First-principles data

Formula, Space group, Theory, Remark, Result
trigonal Sr3TeSe2, P-3m1, r²SCAN+SOC, -, intrinsic Seebeck coefficient at 900 K -574 uV/K
rock-salt CaTe, Fm-3m, r²SCAN+SOC, -, intrinsic Seebeck coefficient at 900 K -211 uV/K
tetragonal HoIrSi3, I4mm, HSE, -, intrinsic Seebeck coefficient at 300 K 2 uV/K; intrinsic Seebeck coefficient at 600 K 3 uV/K; intrinsic Seebeck coefficient at 900 K 4 uV/K
monoclinic Cu2HfTe3, C2/m, r²SCAN+SOC, "The undoped crystal's own electrons and holes change the coefficient by 10 μV/K or more up to 10¹⁹ per cm³ at 300 K, up to 10¹⁹ at 600 K and up to 10²⁰ at 900 K, and the second set's often at heavier doping and lower temperature too. Those values, of which some even have their sign reversed, hang on the gap, and on giving electrons and holes the same relaxation time. r2SCAN usually makes a gap too narrow. HSE06 gives these bands a gap of 0.41 eV", intrinsic Seebeck coefficient at 300 K 64 uV/K; intrinsic Seebeck coefficient at 600 K 13 uV/K
wurtz-stannite Cu2HgSiS4, -, r²SCAN+SOC, "The undoped crystal's own electrons and holes change the coefficient by 10 μV/K or more up to 10¹⁸ per cm³ at 600 K and up to 10¹⁹ at 900 K, and the second set's often at heavier doping and lower temperature too. Those values, of which some even have their sign reversed, hang on the gap, and on giving electrons and holes the same relaxation time. r2SCAN usually makes a gap too narrow. HSE06 gives these bands a gap of 1.64 eV", intrinsic Seebeck coefficient at 600 K -445 uV/K; intrinsic Seebeck coefficient at 900 K -307 uV/K
rhombohedral Zr2Ru3Sb2, R3m, HSE06+SOC, -, intrinsic Seebeck coefficient at 900 K 534 uV/K
orthorhombic dirubidium trisulfide, Cmc21, r²SCAN+SOC, -, "intrinsic a-axis thermopower at 900 K -924 uV/K; b-axis Seebeck coefficient αb (undoped, T = 900 K) -591 uV/K; Seebeck tensor component Scc at 900 K without doping -775 uV/K"
filled skutterudite ThOs4As12, -, r²SCAN+SOC, "The undoped crystal's own electrons and holes change the coefficient by 10 μV/K or more up to 10¹⁸ per cm³ at 600 K and up to 10¹⁹ at 900 K, and the second set's often at heavier doping and lower temperature too. Those values hang on the gap, and on giving electrons and holes the same relaxation time. r2SCAN usually makes a gap too narrow. HSE06 gives these bands a gap of 0.65 eV", intrinsic Seebeck coefficient at 300 K 414 uV/K; intrinsic Seebeck coefficient at 600 K 267 uV/K; intrinsic Seebeck coefficient at 900 K 200 uV/K
TiP-type HfP, P63/mmc, r²SCAN+SOC, "The undoped crystal's own electrons and holes change the coefficient by 10 μV/K or more up to 10²¹ per cm³ at 300 K, up to 10²¹ at 600 K and up to 10²¹ at 900 K, and the second set's often at heavier doping and lower temperature too. Those values, of which some even have their sign reversed, hang on the overlap, and on giving electrons and holes the same relaxation time. r2SCAN can close a real gap", intrinsic Seebeck coefficient at 600 K -25 uV/K; intrinsic Seebeck coefficient at 900 K -27 uV/K
monoclinic ordered SnTe0.25S0.75, Pm, HSE06+SOC, -, intrinsic Seebeck coefficient at 600 K 77 uV/K
hexagonal NaSnP, P63mc, r²SCAN+SOC, "The undoped crystal's own electrons and holes change the coefficient by 10 μV/K or more up to 10¹⁹ per cm³ at 900 K, and the second set's often at heavier doping and lower temperature too. Those values hang on the gap, and on giving electrons and holes the same relaxation time. r2SCAN usually makes a gap too narrow. HSE06 gives these bands a gap of 1.04 eV", intrinsic Seebeck coefficient at 600 K -172 uV/K; intrinsic Seebeck coefficient at 900 K -124 uV/K
orthorhombic Rh2Se3, Pbcn, r²SCAN+SOC, "The undoped crystal's own electrons and holes change the coefficient by 10 μV/K or more up to 10²⁰ per cm³ at 300 K, up to 10²⁰ at 600 K and up to 10²¹ at 900 K, and the second set's often at heavier doping and lower temperature too. Those values, of which some even have their sign reversed, hang on the overlap, and on giving electrons and holes the same relaxation time. r2SCAN can close a real gap. HSE06 gives these bands a gap of 0.20 eV", Seebeck tensor component Scc at 300 K without doping -7 uV/K; Seebeck tensor component Scc at 600 K without doping -4 uV/K; Seebeck tensor component Scc at 900 K without doping -7 uV/K
monoclinic ordered GeTe0.8Se0.2, C2/m, r²SCAN+SOC, "The undoped crystal's own electrons and holes change the coefficient by 10 μV/K or more up to 10¹⁸ per cm³ at 300 K, up to 10¹⁹ at 600 K and up to 10²⁰ at 900 K, and the second set's often at heavier doping and lower temperature too. Those values hang on the gap, and on giving electrons and holes the same relaxation time. r2SCAN usually makes a gap too narrow. HSE06 gives these bands a gap of 0.28 eV", intrinsic Seebeck coefficient at 300 K 104 uV/K; intrinsic Seebeck coefficient at 600 K 74 uV/K; intrinsic Seebeck coefficient at 900 K 53 uV/K
orthorhombic AgInHfS4, Imma, r²SCAN+SOC, "The undoped crystal's own electrons and holes change the coefficient by 10 μV/K or more up to 10¹⁸ per cm³ at 900 K, and the second set's often at heavier doping and lower temperature too. Those values hang on the gap, and on giving electrons and holes the same relaxation time. r2SCAN usually makes a gap too narrow. HSE06 gives these bands a gap of 1.55 eV", intrinsic Seebeck coefficient at 600 K -325 uV/K; intrinsic Seebeck coefficient at 900 K -225 uV/K
tetragonal ordered BeSn0.5Si0.5As2, I-4, r²SCAN+SOC, "The undoped crystal's own electrons and holes change the coefficient by 10 μV/K or more up to 10¹⁸ per cm³ at 900 K, and the second set's often at heavier doping and lower temperature too. Those values hang on the gap, and on giving electrons and holes the same relaxation time. r2SCAN usually makes a gap too narrow. HSE06 gives these bands a gap of 1.20 eV", intrinsic a-axis thermopower at 600 K -66 uV/K; intrinsic a-axis thermopower at 900 K -28 uV/K; Seebeck tensor component Scc at 600 K without doping 321 uV/K; Seebeck tensor component Scc at 900 K without doping 292 uV/K
monoclinic ordered Hg0.5Cd0.5O, C2/m, r²SCAN+SOC, "The undoped crystal's own electrons and holes change the coefficient by 10 μV/K or more up to 10¹⁸ per cm³ at 900 K, and the second set's often at heavier doping and lower temperature too. Those values hang on the gap, and on giving electrons and holes the same relaxation time. r2SCAN usually makes a gap too narrow. HSE06 gives these bands a gap of 1.97 eV", intrinsic Seebeck coefficient at 600 K -414 uV/K; intrinsic Seebeck coefficient at 900 K -261 uV/K